First-principles data

compound & symmetry & theory & result \\
\hline
BaSrZr2O6 & P4/mmm, tetragonal & SevenNet-l3i5+D3(BJ) (machine-learned potential) & unit cell volume 148.5 Å³; number of formula units Z 1 \\
CuAlSi & F-43m, cubic & r2SCAN & volume of the unit cell (Z = 4) 177.5 Å³ \\
Ta3Mo & P4/mmm & HSE06 & conventional cell volume 69.04 Å³; number of atoms in the cell 4; volume per atom 17.26 Å³ \\
Al13SbP10S3 & P3 & r2SCAN+rVV10 & cell volume V (Z = 1) 575.1 Å³ \\
BaTl3 & Cmcm & r2SCAN & cell volume (Z = 4) 528.3 Å³ \\
Cr2S2BrCl & Pmm2, orthorhombic & r2SCAN+rVV10 & unit cell volume 126.4 Å³; number of formula units Z 1 \\
ZrTiN2 & R-3m, rhombohedral & r2SCAN & unit cell volume (hexagonal axes) 129.5 Å³; number of atoms in the cell 12 \\
In3Ga4P3Sb4 & R3m, rhombohedral & PET-MAD-S 1.6 (machine-learned potential) & unit cell volume (hexagonal axes, 42 atoms) 1158 Å³; volume per atom 27.57 Å³ \\